First-principles data

compound & symmetry & functional & remark & result \\
\hline
CrCaF$_4$ & I4/mcm & r²SCAN+U & - & net magnetic moment 4.00 μB per formula unit \\
Al$_2$PtCo & P4/mmm & DFT (LDA) & - & net moment m per formula unit 0.65 μB \\
AlPt$_2$Mn & Cmmm & DFT-PBEsol & not the ground state & total spin moment per formula unit 4.08 μB \\
AuGeSe$_3$ & Pm & r²SCAN+rVV10 & - & total spin moment 0.00 μB per formula unit \\
BeCN$_2$ & Cmc2$_1$ & DFT-r2SCAN & - & total spin moment 0.00 μB/formula unit \\
ZrGeTe3 & Pnma & r²SCAN+rVV10 & - & total magnetic moment 0.00 μB per formula unit \\
VGaFe$_2$O$_6$ & R3 & r²SCAN+U & - & total spin moment per formula unit 8.0 μB \\
TaFr$_2$Te$_3$O$_{12}$ & R$\bar{3}$m & DFT-r2SCAN & - & net magnetic moment 0.00 μB/formula unit \\
CsCl-type thallous iodide & - & DFT-r2SCAN & - & total spin moment 0.00 μB per formula unit \\
Ce6WO12 & R-3 & DFT-r2SCAN & the magnetic order is undecided & magnetic moment per formula unit 6.00 μB \\
SnAlF$_5$ & P2/c & DFT-r2SCAN & - & total magnetic moment 0.00 μB/formula unit \\
Sr$_2$BiO$_6$As & Cmc2$_1$ & DFT-PBE & - & magnetic moment 0.00 μB per formula unit \\